Calculated properties

| crystal | symmetry | theory | result | experiment |
|---|---|---|---|---|
| C15 CaPd<sub>2</sub> | - | vdW-DF-C09 | mean density of states in a window of roughly ±0.2 eV centred on E<sub>F</sub> 0.535 states/eV per atom | - |
| LaAl(BO<sub>3</sub>)<sub>2</sub> | R-3 | r2SCAN meta-GGA | density 4.46 g/cm³; ΔE vs. competing phases 9 meV atom⁻¹; cohesive energy (E<sub>coh</sub>) 6.84 eV atom⁻¹ | - |
| cubic perovskite cesium calcium tribromide | - | r2SCAN+rVV10 | density 3.79 g/cm³; ΔE vs. competing phases -14 meV atom⁻¹; cohesive energy (E<sub>coh</sub>) 3.74 eV atom⁻¹ | CsCaBr3 (Pm-3m): density 3.72 g/cm³ (Eu2+-doped) |
| Si: silicon with 2 C and 1 Ni added, and 1 Si removed, structure e38c87 | - | r2SCAN meta-GGA | energy relative to the starting structure -0.48 eV | - |
| Si<sub>7</sub>P<sub>6</sub>S<sub>2</sub> | Immm | r2SCAN meta-GGA | theoretical E<sub>g</sub> 1.19 eV | - |
| half-Heusler ScPtSb | F-43m | GW (G₀W₀@PBEsol) | theoretical E<sub>g</sub> 0.81 eV | - |
| LiIrGa2 | P4/mmm | r2SCAN meta-GGA | density 10.12 g/cm³; cohesive energy (E<sub>coh</sub>) 3.98 eV atom⁻¹; Fermi-level density of states 0.259 per eV per atom | - |
| Pb<sub>8</sub>Fe<sub>3</sub>F<sub>24</sub> | P-1 | r2SCAN+U | density 7.42 g/cm³; ΔE vs. competing phases -15 meV atom⁻¹ | - |